First-principles data

CuAlO2, doped with 10^19.85 cm⁻³ Mg, grown at 1080 °C with anion share 1 and copper share 0 / our DFT code (r²SCAN) / log₁₀ of the free-hole density n_h in cm⁻³ 19.36 / acceptor level E_A 0.541 eV / log10 of the compensating charge concentration in cm⁻³ 14.48 / supersaturation of the dopant -0.683 eV
Si with 30% Ge, doped with 10^19.6 cm⁻³ Ga, grown at 900 °C / VASP (PBEsol) / log₁₀ of the free-hole density n_h in cm⁻³ 19.60 / acceptor level E_A 0.0277 eV / log10 of the solubility limit in cm⁻³ 20.42 / supersaturation of the dopant -0.282 eV
700 °C-grown Ge with 10^18.5/cm³ Ga doping / VASP (PBEsol) / log₁₀ of the free-hole density n_h in cm⁻³ 18.89 / acceptor level E_A 0.00790 eV / supersaturation of the dopant -0.984 eV
MgSe with 40% ZnSe, doped with 10^16.12 cm⁻³ Li and 10^16 cm⁻³ Cl, grown at 720 °C with anion share 1 / VASP (PBEsol) / log₁₀ of the free-hole density n_h in cm⁻³ 14.45 / log10 of the solubility limit in cm⁻³ 20.51 / supersaturation of the dopant 0.0123 eV
CdTe, doped with 10^17.5 cm⁻³ P, grown at 480 °C with anion share 0.3 / VASP (PBEsol with hybrid band edges) / log₁₀ of the free-hole density n_h in cm⁻³ 17.07 / log10 of the solubility limit in cm⁻³ 16.66 / supersaturation of the dopant 0.215 eV
WS2 doped to 10^20.7 cm⁻³ with niobium and grown at 1100 °C with the anion chemical potential a fraction 0.9 of the way from the anion-poor to the anion-rich limit / our DFT code (r²SCAN) / log₁₀ of the free-hole density n_h in cm⁻³ 20.70 / acceptor level E_A 0.110 eV / supersaturation of the dopant -0.132 eV
GaSe doped to 10^16.55 cm⁻³ with zinc and grown at 550 °C with the anion chemical potential a fraction 1 of the way from the anion-poor to the anion-rich limit / VASP (PBEsol with hybrid band edges) / log₁₀ of the free-hole density n_h in cm⁻³ 15.53 / supersaturation of the dopant 0.0565 eV
GaAs, doped with 10^19.62 cm⁻³ Be, grown at 725 °C with anion share 0 / our DFT code (r²SCAN) / log₁₀ of the free-hole density n_h in cm⁻³ 19.62 / log10 of the compensating charge concentration in cm⁻³ 13.82 / supersaturation of the dopant 0.0353 eV
solid solution of 45% Ge in Si grown at 600 °C and containing 10^20 Ga dopant atoms per cm³ / our DFT code (r²SCAN) / log₁₀ of the free-hole density n_h in cm⁻³ 20.00 / log10 of the solubility limit in cm⁻³ 20.27 / supersaturation of the dopant -0.118 eV
GaSb doped to 10^20.7 cm⁻³ with beryllium and grown at 700 °C with the anion chemical potential a fraction 0.95 of the way from the anion-poor to the anion-rich limit / HSE (33% exact exchange) defect energies in mass action / log₁₀ of the free-hole density n_h in cm⁻³ 20.49 / log10 of the solubility limit in cm⁻³ 20.18 / supersaturation of the dopant 0.254 eV
CuGaSe2 doped to 10^19 cm⁻³ with magnesium and prepared at a growth temperature of 850 °C, a copper share of 1 and an anion share of 1 / VASP (PBEsol with hybrid band edges) / log₁₀ of the free-hole density n_h in cm⁻³ 18.37 / log10 of the compensating charge concentration in cm⁻³ 20.37
4H-SiC, doped with 10^18.55 cm⁻³ B, grown at 2000 °C with anion share 1 / HSE06 defect energies in mass action / log₁₀ of the free-hole density n_h in cm⁻³ 17.26 / log10 of the compensating charge concentration in cm⁻³ 14.46 / supersaturation of the dopant -0.482 eV
400 °C-annealed ZnTe with a CdTe content of 10% and phosphorus doping of 10^17.9 cm⁻³ (growth conditions: 950 °C, anion share 0.4, 10^−1 bar hydrogen) / VASP (PBEsol) / log₁₀ of the free-hole density n_h in cm⁻³ 18.58 / acceptor level E_A 0.0452 eV / log10 of the compensating charge concentration in cm⁻³ 13.68 / supersaturation of the dopant -0.871 eV
Si/Te co-doped AlSb (Si: 10^19.7 cm⁻³, Te: 10^19.5 cm⁻³, growth temperature: 900 °C, anion share: 0) / VASP (PBEsol) / log₁₀ of the free-hole density n_h in cm⁻³ 19.26 / log10 of the solubility limit in cm⁻³ 20.02 / supersaturation of the dopant -0.180 eV
WS2 doped to 10^15.7 cm⁻³ with antimony and grown at 775 °C with the anion chemical potential a fraction 0.6 of the way from the anion-poor to the anion-rich limit / VASP (PBEsol with hybrid band edges) / log₁₀ of the free-hole density n_h in cm⁻³ 14.42 / supersaturation of the dopant 0.474 eV
GaP–GaAs alloy (20% GaAs) with carbon doping of 10^19.2 cm⁻³, grown at 725 °C (anion share 0, hydrogen pressure 10^−1.5 bar) and post-annealed at 375 °C / VASP (PBEsol with hybrid band edges) / log₁₀ of the free-hole density n_h in cm⁻³ 18.10 / log10 of the solubility limit in cm⁻³ 14.85 / supersaturation of the dopant 1.27 eV